Computed values

1. TaSi₂(0001)/HfSe₂(0001) Schottky contact: r2SCAN+rVV10 with HSE06 band edges (remark: this method failed a lab check: a barrier's change between two metals on one substrate) electron Schottky barrier 0.168 eV, hole Schottky barrier 0.831 eV